First-principles data

monoclinic AlNbO4, Sn_Al center, 1 out of 6
functional: GGA-PBEsol
remark: doubtful: the moment doesn't fit the electron count, so bands are partly filled on this k-mesh
net spin moment of the cell: 0.558 μB
largest spin moment on one atom: 0.096 μB

C15H14BrNO in P-1
functional: r2SCAN+rVV10
electron density of states mass: 5.8 m_e
effective density of conduction states at 300 K: 3.5e+20 per cm³
distance to the next conduction band: 0.11 eV
hole mass: 6.1 m_e
hole density of states mass: 5.1 m_e
effective density of valence states at 300 K: 2.9e+20 per cm³

Cu2NiTiO4 in Pbcm
functional: r2SCAN+U
net magnetic moment: 0.0 μB/atom

Ba2SrCaO4 in P2/m, shear strain of +5.4% between the [100] and [010] directions
functional: r2SCAN+D3(BJ)
calculated smallest direct gap: 2.682 eV

La2Sc2O in P-3m1
functional: r²SCAN
density: 5.51 g/cm³
energy above competing phases: 159 meV/atom
cohesive energy: 4.88 eV/atom
states at Fermi level: 1.18 per eV per atom

SrMgLaIn in P4mm
functional: r²SCAN
formation energy: -0.3 eV/atom

SrCa2WN4 in Pmn2_1
functional: r²SCAN
electronic permittivity: 4.64
ionic permittivity: 5.23
refractive index: 2.16
birefringence: 0.028
reflectance below the gap: 0.134
electronic polarisability: 18.3 Å³ per formula unit

Zn2Hg2SeS3 in P1, constrained to the Zn2Cd2SeS3 lattice
functional: r²SCAN
remark: without LO-TO splitting
highest zone-center phonon frequency: 330 cm-1

NaYb(CO3)2 in Pmc2_1
functional: r²SCAN
electron mass (along c): 19 m_e

Bi3InS6 in R3m, free carriers (electrons)
functional: r2SCAN+SOC
remark: The undoped crystal's own electrons and holes change the coefficient by 10 μV/K or more up to 10¹⁹ per cm³ at 900 K, and the second set's often at heavier doping and lower temperature too. Those values hang on the gap, and on giving electrons and holes the same relaxation time. r2SCAN usually makes a gap too narrow. HSE06 gives these bands a gap of 0.81 eV
Seebeck coefficient at 900 K (doping 1e+18 per cm³): -292 μV/K
Seebeck coefficient at 900 K (doping 1e+19 per cm³): -288 μV/K
Seebeck coefficient at 900 K (doping 1e+20 per cm³): -122 μV/K

amorphous Pd40Cu20Ni20P20
functional: r²SCAN
remark: a learned potential made the glass; this method failed its lab check
total thermal conductivity (100 K): 2.12 W/(m K)
total thermal conductivity (150 K): 3.01 W/(m K)
total thermal conductivity (200 K): 3.88 W/(m K)
total thermal conductivity (250 K): 4.74 W/(m K)
total thermal conductivity (400 K): 7.27 W/(m K)
total thermal conductivity (500 K): 8.95 W/(m K)

Sr2Pb2CuFeO6 in Pmc2_1
functional: r2SCAN+U
mean Bader basin volume (Sr): 16.3 Å³
mean Bader basin volume (Pb): 24.0 Å³
mean Bader basin volume (Cu): 16.3 Å³
mean Bader basin volume (Fe): 7.4 Å³
mean Bader basin volume (O): 13.9 Å³